Simulation summary

Task: estimate the r2SCAN+rVV10, harmonic result for CsZr₄N₅ (R-3m).
Answer: lowest optical phonon at Γ (negative if imaginary) by r2SCAN 51 cm⁻¹, highest phonon at Γ without the LO shift by r2SCAN 586 cm⁻¹, lowest phonon among the waves that double the cell (negative if imaginary) by r2SCAN 27 cm⁻¹, most imaginary phonon (negative, or 0 if there is none) by r2SCAN 0 cm⁻¹, top of the phonon spectrum by r2SCAN 623 cm⁻¹ and mean phonon frequency by r2SCAN 321 cm⁻¹

Q: What does PBEsol give for Li4Ag4Se3S (Cm)?
A: The hole mass (harmonic mean over directions) is 0.226 m_e, the shear modulus (Hill average) is 15.25 GPa, the Young's modulus (Hill average) is 41.19 GPa, the highest zone-centre vibration of the computed cell is 396.8 cm⁻¹, the energy of mixing from LiAgS and LiAgSe in the Pmn21 structure is 1.130 meV/atom and the Poisson's ratio (Hill average) is 0.350.

Task: estimate the r2SCAN result for Be/BeTe (110).
Answer: interface energy 2.00 J/m²

Task: estimate the r2SCAN+rVV10 result for Cu₂Ga₂Te₃Se (C2).
Answer: energy above hull 12 meV/atom, cohesive energy 3.44 eV/atom, density 5.93 g/cm³ and formation energy with spin-orbit coupling -0.362 eV/atom

Q: What does r2SCAN give for a (001)-oriented NaSbSe₂ surface (C2/c)?
A: The surface energy is 0.2 J/m².

Task: estimate the HSE06+SOC result for a SiGe (31.25% Ge)/SiGe (68.75% Ge) heterostructure (substrate: Si(001)).
Answer: electron barrier from the first layer into the second 0.145 eV, hole barrier from the first layer into the second -0.390 eV, calculated first layer's gap 0.896 eV and calculated second layer's gap 0.651 eV

Task: estimate the r2SCAN result for rock-salt BaO (Fm-3m).
Answer: shear modulus 37 GPa and Young's modulus 96 GPa
Experiment gives it a shear modulus of 36 GPa (cubic, single crystal, 298 K, Hill average from single-crystal moduli).

Q: What does r2SCAN+U give for MgVO3 (Pnma)?
A: The bulk modulus is 199 GPa.

Task: estimate the r2SCANh result for C₁₆H₂₂O₈ (P-1).
Answer: calculated smallest direct gap 3.601 eV

Task: estimate the r2SCAN+rVV10 shifted to the HSE06 gap result for RbLuSe₂ (R-3m).
Answer: refractive index at 589 nm (across c) 2.46 and refractive index at 589 nm (along c) 2.33

Task: estimate the r2SCAN+SOC result for holes in RhPO4 (Imma) (remark: The undoped crystal's own electrons and holes change the coefficient by 10 μV/K or more up to 10¹⁸ per cm³ at 900 K, and the second set's often at heavier doping and lower temperature too. Those values hang on the gap, and on giving electrons and holes the same relaxation time. r2SCAN usually makes a gap too narrow. HSE06 gives these bands a gap of 3.14 eV).
Answer: Seebeck coefficient at 300 K (doping 1e+18 per cm³) 671 μV/K, Seebeck coefficient at 300 K (doping 1e+19 per cm³) 473 μV/K, Seebeck coefficient at 300 K (doping 1e+20 per cm³) 276 μV/K and Seebeck coefficient at 300 K (doping 1e+21 per cm³) 94 μV/K

Task: estimate the r2SCAN+U result for Na₂Li₂CoTeO₆ (C2).
Answer: Curie Weiss temperature -2.4 K

Q: What does r2SCAN+rVV10 give for NbSe₂ICl (P-1)?
A: The energy above hull is 5 meV/atom, the cohesive energy is 3.90 eV/atom, the density is 5.13 g/cm³ and the formation energy with spin-orbit coupling is -0.912 eV/atom.

Task: estimate the LDA result for CsBeAs (C2/m).
Answer: calculated band gap 1.4 eV

Q: What does r2SCAN+rVV10 give for Pr₁₀C₄Br₁₅ (P-1)?
A: The bulk modulus is 29 GPa.

Task: estimate the HSE06 result for CaGeSe2 (Pmn21).
Answer: calculated band gap 1.4 eV

Q: What does r2SCAN give for La₂YRhPd₂Sn₃ (Amm2)?
A: The states at the Fermi level per eV per atom of its element (La 5d) is 0.46, the states at the Fermi level per eV per atom of its element (La 4f) is 0.053, the states at the Fermi level per eV per atom of its element (Y 4d) is 0.42, the states at the Fermi level per eV per atom of its element (Rh 4d) is 0.27, the states at the Fermi level per eV per atom of its element (Pd 4d) is 0.10 and the states at the Fermi level per eV per atom of its element (Sn 5s) is 0.015.

Q: What does r2SCAN give for Pd3Au3Al (Cmmm)?
A: The unscreened plasma energy of free electrons is 5.33 eV, the least unscreened plasma energy over polarisations is 5.15 eV, the plasmonic quality −ε1/ε2 at 633 nm is 0.39, the sunlight absorbed by an opaque piece is 36 %, the daylight through a 10 nm film is 30 % and the width of hyperbolic range is 0.00 eV.

Task: estimate the r2SCAN result for NiPd4Se8 (R-3m).
Answer: calculated band gap 0.0 eV

Task: estimate the r2SCAN+rVV10 result for C₁₂H₁₀N₄O₂ (P2₁/c).
Answer: bulk modulus 17 GPa

Q: What does r2SCAN give for chalcopyrite BeSiAs2 (I-42d)?
A: The energy above hull is 0.0 meV/atom, the cohesive energy is 3.85 eV/atom and the density is 4.10 g/cm³.

Task: estimate the PET-OMAD-S (machine-learned potential) result for Pb₃SnS₂Se₂ (Pmm2).
Answer: volume 27 Å³ per atom

Q: What does r2SCAN+rVV10 give for Y₃GeN₂ (Cmcm) (NM calculation)?
A: The energy of formation is -1.6 eV per atom.

Task: estimate the r2SCAN result for YSiB (P-6m2).
Answer: wavelength (dip in reflectance) 610 nm and reflectance (dip in reflectance) 52 %

Task: estimate the r2SCAN+rVV10 with HSE06 band edges result for a S-site vacancy (VS) in In₂Se₂S (C2/m) (remark: further charges may be stable; The perfect crystal gains by a distortion that a defect or a carrier set off in another calculation, so it is probably unstable at 0 K, and these numbers are for the undistorted form).
Answer: transition level above valence band (+2/0) 0.96 eV and transition level below conduction band (+2/0) 1.03 eV

Task: estimate the DD-RSH-CAM result for the Rb self-interstitial (Rbᵢ) in Rb₂WO₄ (C2/m) (remark: further charges may be stable).
Answer: transition level above valence band (+1/0) 7.37 eV and transition level below conduction band (+1/0) 1.37 eV

Q: What does r2SCAN with HSE06 band edges give for Cl on O's site in K2Zn(H2P2O7)2·2H2O (P-1) (site 2i at 0.05 0.21 0.77, in the growth that favours it most)?
A: The formation energy with Fermi level in mid gap is 1.50 eV.

Q: What does r2SCAN give for LaYNi₂Ge₄ (Amm2) (biaxial ε_∥ = +1.5%, (001) plane)?
A: The lattice constant a is 4.237 Å, the lattice constant b is 4.281 Å, the lattice constant c is 16.52 Å, the density is 7.046 g/cm³, the mean distance to the nearest neighbour is 2.545 Å and the shortest distance from La to its first shell of neighbours is 3.196 Å.

Q: What does HSE06 give for MnCo₄Ga₃ (R-3m) (biaxial ε_∥ = -1.2%, (0001) plane) (remark: doubtful: the run may have ended in a false, metastable or unconverged electronic or spin state)?
A: The net moment is 1.3 μB per atom.

Task: estimate the r2SCAN+rVV10 result for PdSbAs (Pmn2₁).
Answer: density 7.97 g/cm³, energy above competing phases 31 meV/atom, cohesive energy 3.76 eV/atom and states at Fermi level 0.39 per eV per atom

Q: What does r2SCAN+rVV10 give for Pb₄HgSe₅ (I4/mmm)?
A: The interband onset is 1.00 eV, the sunlight absorbed by an opaque piece is 50 %, the daylight through a 10 nm film is 18 %, the width of hyperbolic range is 0.00 eV and the mean interband ε2 from 800 to 2500 nm is 2.2.

Q: What does dielectric-dependent PBE0 give for the 4H-SiC–a-Zr₀.₇La₀.₃O₁.₅₉N₀.₁₈ interface (remark: a learned potential made the glass)?
A: The calculated insulator gap is 4.712 eV.